Calculated properties

tetragonal Ti2Ge (space group I4/mmm)
functional: vdW-DF-cx
remark: doubtful: it includes the strain energy of another functional's geometry
energy per atom referenced to the P-62m structure: 26.10 meV per atom